formula & symmetry & method & unit-cell volume [Å³] & number of formula units Z & volume per atom [Å³] \\
\hline
tetragonal Hg1 Mg1 Se4 Zn2 & No. 82 & DFT (LDA) & 387.9 & 2 & 24.24 \\